We ran Boltzmann equation in PET-MAD, on a structure that the potential relaxed and DFT didn't on Cu2BeSiSe4 (I-4) (temperature: 300) and found that its relative weight of the Wigner coherence term in κ_lat at room temperature (BTE with an ML interatomic potential) is 1.98 %, its relative contribution of four-phonon processes to the scattering of heat-carrying modes at room temperature, from the Boltzmann transport equation with a machine-learned potential is 14.5 %, its MFP below which phonons contribute 50% of κ_lat at room temperature (ML potential, BTE) is 115.0 nm, its phonon thermal conductivity along a at room temperature from the BTE with MLIP force constants is 5.38 W/(m K), its lattice thermal conductivity κb at room temperature from BTE calculations with an ML potential is 5.38 W/(m K) and its lattice thermal conductivity κL in the c direction at room temperature from the phonon BTE with a machine learning interatomic potential is 5.70 W/(m K).

We ran Boltzmann equation in PET-MAD, on a structure that the potential relaxed and DFT didn't on PbSnGe2Te4 (R3m) (temperature: 300) and found that its relative weight of the Wigner coherence term in κ_lat at room temperature (BTE with an ML interatomic potential) is 22.17 %, its relative contribution of four-phonon processes to the scattering of heat-carrying modes at room temperature, from the Boltzmann transport equation with a machine-learned potential is 16.7 %, its MFP below which phonons contribute 50% of κ_lat at room temperature (ML potential, BTE) is 6.3 nm, its phonon thermal conductivity along a at room temperature from the BTE with MLIP force constants is 1.29 W/(m K), its lattice thermal conductivity κb at room temperature from BTE calculations with an ML potential is 1.29 W/(m K) and its lattice thermal conductivity κL in the c direction at room temperature from the phonon BTE with a machine learning interatomic potential is 0.79 W/(m K).

We ran Boltzmann equation in PET-MAD, on a structure that the potential relaxed and DFT didn't on CsBaVO4 (P212121) (temperature: 300) and found that its relative weight of the Wigner coherence term in κ_lat at room temperature (BTE with an ML interatomic potential) is 37.29 %, its relative contribution of four-phonon processes to the scattering of heat-carrying modes at room temperature, from the Boltzmann transport equation with a machine-learned potential is 16.9 %, its MFP below which phonons contribute 50% of κ_lat at room temperature (ML potential, BTE) is 4.0 nm, its phonon thermal conductivity along a at room temperature from the BTE with MLIP force constants is 0.67 W/(m K), its lattice thermal conductivity κb at room temperature from BTE calculations with an ML potential is 0.87 W/(m K) and its lattice thermal conductivity κL in the c direction at room temperature from the phonon BTE with a machine learning interatomic potential is 0.57 W/(m K).

When KBaMg2SiAs (P4mm) (temperature: 300) is calculated with Boltzmann equation in PET-MAD, on a structure that the potential relaxed and DFT didn't, the relative weight of the Wigner coherence term in κ_lat at room temperature (BTE with an ML interatomic potential) is 2.12 %, the relative contribution of four-phonon processes to the scattering of heat-carrying modes at room temperature, from the Boltzmann transport equation with a machine-learned potential is 7.6 %, the MFP below which phonons contribute 50% of κ_lat at room temperature (ML potential, BTE) is 37.3 nm, the phonon thermal conductivity along a at room temperature from the BTE with MLIP force constants is 4.27 W/(m K), the lattice thermal conductivity κb at room temperature from BTE calculations with an ML potential is 4.27 W/(m K) and the lattice thermal conductivity κL in the c direction at room temperature from the phonon BTE with a machine learning interatomic potential is 1.90 W/(m K).

When CaPtAuRhO6 (P2/m) (temperature: 300) is calculated with Boltzmann equation in PET-MAD, on a structure that the potential relaxed and DFT didn't, the relative weight of the Wigner coherence term in κ_lat at room temperature (BTE with an ML interatomic potential) is 0.42 %, the relative contribution of four-phonon processes to the scattering of heat-carrying modes at room temperature, from the Boltzmann transport equation with a machine-learned potential is 3.6 %, the MFP below which phonons contribute 50% of κ_lat at room temperature (ML potential, BTE) is 135.6 nm, the phonon thermal conductivity along a at room temperature from the BTE with MLIP force constants is 31.65 W/(m K), the lattice thermal conductivity κb at room temperature from BTE calculations with an ML potential is 41.18 W/(m K) and the lattice thermal conductivity κL in the c direction at room temperature from the phonon BTE with a machine learning interatomic potential is 31.67 W/(m K).

When HfGeO4 (Cmmm) (temperature: 300, grain: 20) is calculated with Boltzmann equation in PET-MAD, on a structure that the potential relaxed and DFT didn't, the relative weight of the Wigner coherence term in κ_lat at room temperature (BTE with an ML interatomic potential) is 1.46 %, the relative contribution of four-phonon processes to the scattering of heat-carrying modes at room temperature, from the Boltzmann transport equation with a machine-learned potential is 3.8 %, the MFP below which phonons contribute 50% of κ_lat at room temperature (ML potential, BTE) is 56.4 nm, the phonon thermal conductivity along a at room temperature from the BTE with MLIP force constants is 17.18 W/(m K), the lattice thermal conductivity κb at room temperature from BTE calculations with an ML potential is 23.35 W/(m K) and the lattice thermal conductivity κL in the c direction at room temperature from the phonon BTE with a machine learning interatomic potential is 26.25 W/(m K).

When Pb3BiNiNb3O13 (Cc) (temperature: 300) is calculated with Boltzmann equation in PET-OMat, on a structure that the potential relaxed and DFT didn't, the relative weight of the Wigner coherence term in κ_lat at room temperature (BTE with an ML interatomic potential) is 65.79 %, the relative contribution of four-phonon processes to the scattering of heat-carrying modes at room temperature, from the Boltzmann transport equation with a machine-learned potential is 15.0 %, the MFP below which phonons contribute 50% of κ_lat at room temperature (ML potential, BTE) is 3.3 nm, the phonon thermal conductivity along a at room temperature from the BTE with MLIP force constants is 0.85 W/(m K), the lattice thermal conductivity κb at room temperature from BTE calculations with an ML potential is 1.01 W/(m K) and the lattice thermal conductivity κL in the c direction at room temperature from the phonon BTE with a machine learning interatomic potential is 0.86 W/(m K).

We ran Boltzmann equation in PET-MAD, on a structure that the potential relaxed and DFT didn't on KAuAl2Se4 (I41/acd) (temperature: 300) and found that its relative weight of the Wigner coherence term in κ_lat at room temperature (BTE with an ML interatomic potential) is 35.44 %, its relative contribution of four-phonon processes to the scattering of heat-carrying modes at room temperature, from the Boltzmann transport equation with a machine-learned potential is 10.1 %, its MFP below which phonons contribute 50% of κ_lat at room temperature (ML potential, BTE) is 29.3 nm, its phonon thermal conductivity along a at room temperature from the BTE with MLIP force constants is 0.56 W/(m K), its lattice thermal conductivity κb at room temperature from BTE calculations with an ML potential is 0.56 W/(m K) and its lattice thermal conductivity κL in the c direction at room temperature from the phonon BTE with a machine learning interatomic potential is 0.80 W/(m K).